Computed values

an independent-particle absorption spectrum (r²SCAN, shifted to HSE06's gap) run on triclinic BeH6Si3 (space group No. 2) finished: calculated absorption onset relative to the band gap = 0.48 eV, Δn(589 nm) = 0.547, refractive index n (λ = 589 nm) = 2.04
an independent-particle absorption spectrum (r²SCAN, shifted to HSE06's gap) run on α-B3O6Sm, gap: HSE06, wavelength: 589, thickness: 500 (remark: 4f levels left out) finished: calculated absorption onset relative to the band gap = 0.21 eV, refractive index n (λ = 589 nm) = 1.75, Δn(589 nm) = 0.069